cubic TiSnF6 [Fm-3m]
functional: DFT (r2SCAN)
energy above the hull (EAH): 49 meV atom⁻¹
crystal binding energy relative to isolated atoms: 4.81 eV/atom
density: 3.01 g/cm³
formation energy with SOC: -3.155 eV/atom

Ba2PrRuO6 [Fm-3m]
functional: DFT (r2SCAN)
remark: 4f levels left out
energy above the hull (EAH): 0.0 meV atom⁻¹
density: 6.50 g/cm³
M_tot (excl. 4f): 0.00 μB per formula unit